Within DFT (r2SCAN), Zn$_{7}$Au$_{3}$Ag$_{2}$ in P2/m is found to have a unit-cell volume (12 atoms) of 193.6 Å³ and a volume per atom of 16.13 Å³.
ZnCaSSe in P6$_{3}$mc was studied in hybrid DFT (HSE06), where its unit-cell volume equals 217.9 Å³ and its number of formula units Z equals 2.
Within r2SCAN+D4, cyanogen chloride in R3m is found to have a unit-cell volume (hexagonal axes, 9 atoms) of 177.1 Å³ and a volume per atom of 19.68 Å³.
Within DFT (PBE), Pd$_{2}$Pt$_{2}$Co$_{3}$ in I4/mmm is found to have a unit-cell volume (Z = 2) of 190.5 Å³ and a volume per atom of 13.61 Å³.
Within rigid-ion Morse (force field), SnMg$_{2}$GeO$_{6}$ in C2/m is found to have a unit-cell volume (20 atoms) of 204.4 Å³ and a volume per atom of 10.22 Å³.
BTeF in R3m was studied in r2SCAN+D3(BJ), where its unit-cell volume (hexagonal axes) equals 177.7 Å³, its number of formula units Z equals 3 and its volume per atom equals 19.75 Å³.
Ba2Fe2OSe2F2 in I4/mmm was studied in DFT (PBEsol), where its unit-cell volume (18 atoms) equals 329.3 Å³ and its volume per atom equals 18.30 Å³.
Within PET-OMat-S (machine-learned potential), D019 Ti3Ga in P63/mmc is found to have a unit-cell volume (8 atoms) of 131.0 Å³.
InHg$_{2}$LiS$_{4}$ in Pmn2$_{1}$ was studied in MACE-MPA-0+D3(BJ) (machine-learned potential), where its unit-cell volume (16 atoms) equals 383.6 Å³ and its volume per atom equals 23.97 Å³.
CoLaSi in P4/nmm was studied in DFT (r2SCAN) (remark: doubtful: the cells may be in different spin or electronic states, so their differences needn't come from the stated change), where its unit-cell volume equals 121.2 Å³ and its number of atoms in the cell equals 6.
Within DFT (r2SCAN), SnPtTe in Pca2$_{1}$ is found to have a unit-cell volume of 280.6 Å³ and a number of formula units Z of 4.
Within hybrid DFT (HSE06), MoW$_{2}$Nb$_{3}$ in Amm2 is found to have a unit-cell volume (Z = 2) of 198.2 Å³ and a volume per atom of 16.51 Å³.
face-centered cubic gold was studied in MACE-MPA-0 (machine-learned potential), where its unit-cell volume (4 atoms) equals 72.33 Å³.
Hf4C3N in Pm-3m was studied in DFT (r2SCAN), where its unit-cell volume equals 98.08 Å³ and its number of formula units Z equals 1.
AuGdTe$_{2}$ in P3m1 was studied in DFT (r2SCAN), where its unit-cell volume (4 atoms) equals 124.9 Å³.
perovskite-type Rh$_{3}$ScB was studied in DFT (r2SCAN), where its unit-cell volume (5 atoms) equals 68.50 Å³ and its volume per atom equals 13.70 Å³.